Task: estimate the DFT-r2SCAN result for zinc oxide in P3m1.
Answer: cell volume (Z = 5) 118.8 Å³ and volume per atom 11.88 Å³